With a model fitted to full electron-phonon transport (PBEsol, on bands fitted to HSE06's), we obtain for BaHoAgSe3 (Cmcm, No. 63) a peak directionally averaged thermoelectric power factor for holes, predicted by a model fit to full matrix elements of 3.7 μW/(cm K²).